## NdTe in Fm-3m
PBE results
cell volume V: 267.6 Å³
number of formula units Z: 4

## triclinic Ga2Si2O7 in P-1
HSE06 results
cell volume V: 121.9 Å³
number of atoms in the cell: 11
volume per atom: 11.08 Å³